DFT results

compound & symmetry & functional & colour CIELAB (L*) & colour CIELAB (a*) & colour CIELAB (b*) & colour CIELAB (C*) \\
\hline
Ca$_{3}$PtSn$_{3}$Bi$_{2}$ & P$\bar{6}$2m & r2SCAN+rVV10 & 77 & -2 & -3 & 4 \\
In$_{8}$Bi & I4/mmm & r2SCAN meta-GGA & 94 & 1 & 1 & 1 \\
Co$_{8}$Cu & I4/mmm & r2SCAN meta-GGA & 83 & 2 & 3 & 3 \\
Sc$_{2}$Cu$_{2}$Zn & Immm & r2SCAN meta-GGA & 80 & 2 & 12 & 12 \\